At the r2SCAN+rVV10 level, MgGeTe₂ (space group R-3m, no. 166) shows an energy above the convex hull of 80 meV per atom, a cohesion energy of 3.19 eV per atom, a volumetric mass density of 5.52 g/cm³ and a DFT+SOC formation energy of -0.461 eV per atom.

At the r²SCAN level, ZnAg₅Ba₆ (space group Cmmm, no. 65) shows an interband contribution to ε_2 at 3 eV of 7.8 and an interband contribution to ε_2 at 5 eV of 4.3.

At the r2SCAN's bands fitted to HSE06's (with spin-orbit coupling) level, Tl4SrTe3 (space group I4/mcm) (temperature: 600, bands: hse06, carriers: holes, doping: 19) shows an E_g of the adopted band structure in HSE06 with spin-orbit interaction of 0.47 eV.

At the r2SCAN+U level, InFeTeO₆ (space group P4₂nm, no. 102) shows an energy above the convex hull of 25 meV per atom, a volumetric mass density of 6.28 g/cm³ and a DFT+SOC formation energy of -1.560 eV per atom.

According to r2SCAN+rVV10, InP(110) covered by SrPd₅(10-10) has a minimum atom–atom distance between film and substrate of 2.21 Å and an interface dipole barrier of 0.784 eV.

At the r²SCAN level, Sc4Pt9Al24 (space group P-1) shows a formation energy from the elements of -0.9 eV per atom.

At the r2SCAN+rVV10 shifted to the HSE06 gap level, CsMg4SbP2 (space group P4/mmm) shows a calculated absorption threshold measured from the band-gap energy of 0.48 eV, a direct absorption onset at α = 10 μm⁻¹ of 3.30 eV, an α at 589 nm (direct transitions only) of 1.0 per μm and an ideal solar cell efficiency for a 0.5 μm thick absorber with direct absorption only of 17.5 %.

At the HSE06 level, Y5ScSe6 (space group C2/m) shows a calculated E_g of 0.0 eV.

According to r²SCAN, BaCrS2 (space group P4/nmm) has a Drude plasma frequency of 0.51 eV, a square root of the mean-square Fermi velocity of 2.07 ×10⁵ m/s, a product of electrical resistivity ρ and carrier mean free path λ of 413 ×10⁻¹⁶ Ω m², a plasma frequency along the direction where it is lowest of 0.03 eV, a maximum plasma frequency of 0.62 eV and a best-axis ρλ of 276 ×10⁻¹⁶ Ω m².

At the PBEsol level, V5Ru (space group Cmmm) (+1.5% biaxial strain in the (100) plane) shows a cell volume per atom of 13 Å3/atom.

According to the study of doping limits (r2SCAN+rVV10, against HSE06's band edges), Sm₂C₃N₆ (space group C2/m, no. 12) has an n-type doping limit below the conduction band minimum of -0.41 eV, a Fermi-level limit for hole doping, measured upward from the top of the valence band of 1.04 eV and a larger of the doping-limit offsets E_C − E_lim(n) and E_lim(p) − E_V of 1.04 eV.

At the r2SCAN+U level, AlFeCu₂O₄ (space group P-3m1, no. 164) (T = 300 K) shows a 50% quantile of the κ_L-weighted phonon frequency distribution of 74 cm^-1 and a 90% quantile of the κ_L-weighted phonon frequency distribution of 268 cm^-1.